Computed values

formula  space group  system  theory  remark  result
ordered Hf0.5Ti0.5O2  P-1  Cl atom occupying an O lattice site (Cl_O), atomic position 2i: 0.22, 0.08, 0.88  r²SCAN with HSE06 band edges  further charges may be stable  number of unpaired electrons per defect of charge +1 0.00; number of unpaired electrons per defect of charge 0 1
Na2Te2O7  Imma  -  r2SCAN  -  hydrostatic pressure coefficient of the energy gap 54.1 meV/GPa; calculated ∂Eg/∂(ln V) -5.97 eV; calculated slope of the minimum direct gap vs. ln(V/V0) -6.24 eV; bulk modulus 111 GPa
Au8Cu  I4/mmm  -  HSE06  -  calculated energy band gap 0.00 eV
ZrAu4In  Cmmm  -  r2SCAN  -  In NQCC (absolute value) 42.1 MHz; maximum indium nuclear quadrupole resonance (NQR) frequency 6.54 MHz
C10H6B2F4N4  C2/m  at p = 4 GPa  rVV10  -  calculated energy band gap 3.35 eV
baddeleyite titanium dioxide  -  -  r2SCAN  -  min. O–1NN distance 1.865 angstrom; longest O bond length in the first coordination shell 2.217 angstrom
ZrRhZn  Cmcm  -  r2SCAN  -  bulk modulus B 157 GPa
ZrAlMoN3  I4mm  -  SCAN  -  density of states within about 0.2 eV of the Fermi energy 0.438 states/eV per atom